[r2SCAN] Ga5RhSc3 in #189: R at λ = 450 nm = 51 %, R at λ = 550 nm = 54 %, R at λ = 633 nm = 51 %, R at λ = 650 nm = 50 %
[r2SCAN] Ni2FeTi in #123: R at λ = 450 nm = 60 %, R at λ = 550 nm = 65 %, R at λ = 633 nm = 63 %, R at λ = 650 nm = 63 %
[r2SCAN] AuCa4N2 in #63: R at λ = 450 nm = 37 %, R at λ = 550 nm = 31 %, R at λ = 633 nm = 29 %, R at λ = 650 nm = 30 %
[r2SCAN] Zn3AuAg3 in #65: R at λ = 450 nm = 79 %, R at λ = 550 nm = 77 %, R at λ = 633 nm = 81 %, R at λ = 650 nm = 83 %
[r2SCAN] InY2CaO in #123: R at λ = 450 nm = 47 %, R at λ = 550 nm = 55 %, R at λ = 633 nm = 53 %, R at λ = 650 nm = 53 %
[r²SCAN+rVV10] La5As4Se in #12: R at λ = 450 nm = 30 %, R at λ = 550 nm = 31 %, R at λ = 633 nm = 33 %, R at λ = 650 nm = 33 %
[r2SCAN] AlNi2Er2 in #71: R at λ = 450 nm = 51 %, R at λ = 550 nm = 54 %, R at λ = 633 nm = 57 %, R at λ = 650 nm = 57 %
[r2SCAN] Sn2AuNi in #164: R at λ = 450 nm = 59 %, R at λ = 550 nm = 59 %, R at λ = 633 nm = 60 %, R at λ = 650 nm = 61 %
[r2SCAN] Pd2Mg10La in #69: R at λ = 450 nm = 61 %, R at λ = 550 nm = 70 %, R at λ = 633 nm = 72 %, R at λ = 650 nm = 72 %
[r2SCAN] Co3MgSi7 in #167: R at λ = 450 nm = 50 %, R at λ = 550 nm = 52 %, R at λ = 633 nm = 50 %, R at λ = 650 nm = 49 %
[r2SCAN] Ir2RhLa6N in #146: R at λ = 450 nm = 43 %, R at λ = 550 nm = 46 %, R at λ = 633 nm = 41 %, R at λ = 650 nm = 41 %
[r2SCAN] CuPtRhSc in #216: R at λ = 450 nm = 48 %, R at λ = 550 nm = 61 %, R at λ = 633 nm = 62 %, R at λ = 650 nm = 61 %